DFT results

We ran r2SCAN on Cs2 Se4 U1 in No. 139 and found that its volume of the unit cell is 534.0 Å³ and its number of atoms in the cell is 14.

When Li3 Pt2 in No. 139 is calculated with MACE-MPA-0 (machine-learned potential) (remark: doubtful: it relaxed to a cell whose proportions differ from the given one's by over 8%), the volume of the unit cell (10 atoms) is 144.1 Å³.

When copper antimony ditelluride (CuSbTe₂) in No. 156 is calculated with HSE06, the unit cell volume is 113.8 Å³ and the number of formula units Z is 1.

We ran HISS on La2 Mg2 Pd1 in No. 139 and found that its cell volume V (Z = 2) is 279.7 Å³.

When Co1 Rh3 Ru3 Ti1 in No. 25 is calculated with PBEsol, the cell volume V (Z = 1) is 106.4 Å³.

We ran r2SCAN on Pb4Ge3Sn in Cmm2 and found that its cell volume V is 535.5 Å³, its number of atoms in the cell is 16 and its volume per atom is 33.47 Å³.

When B2 O5 Si1 in No. 19 is calculated with r2SCAN, the cell volume is 310.1 Å³ and the number of atoms in the cell is 32.

When CaPt4Al6 in P-6m2 is calculated with r2SCAN, the unit cell volume is 183.9 Å³, the number of atoms in the cell is 11 and the volume per atom is 16.72 Å³.